With HISS+SOC, we obtain for monoclinic InGaK<sub>2</sub>O<sub>4</sub> (P2/m, monoclinic) a conventional cell volume of 104.3 Å³ and a number of formula units Z of 1. With r²SCAN+D3(BJ), we obtain for monoclinic PtSn<sub>2</sub>SSe<sub>5</sub> (Cm, monoclinic) a conventional cell volume of 442.6 Å³ and a number of formula units Z of 2. With r²SCAN+rVV10, we obtain for triclinic C<sub>10</sub>H<sub>5</sub>ClO<sub>3</sub> (P-1, triclinic) a conventional cell volume (38 atoms) of 402.8 Å³. Calculations on RbSrSb (P4/nmm) with optB88-vdW yield a conventional cell volume of 275.7 Å³ and a number of atoms in the cell of 6.